Computed values

compound & symmetry & system & theory & p-type Seebeck coefficient S (10¹⁹ cm⁻³, 300 K, CRTA) [uV/K] & conductivity mass of holes (p = 10¹⁹ cm⁻³, T = 300 K) [m_0] & complexity factor at 300 K under 10¹⁹ cm⁻³ hole doping & maximum p-type power factor at 300 K (τ = 10 fs) [μW/(cm K²)] & maximum p-type power factor along the best axis at 300 K (τ = 10 fs) [μW/(cm K²)] & p-type PF_best/PF_worst at 300 K and the optimal doping for the best axis \\
\hline
tetragonal MgAl2GeN4 & I-42m, #121 & temperature: 300, bands: hse06, doping: 19 & Boltzmann transport at a constant relaxation time (r2SCAN's bands fitted to HSE06's, with spin-orbit coupling) & 532 & 1.76 & 6.8 & 41.2 & 47.6 & 1.2 \\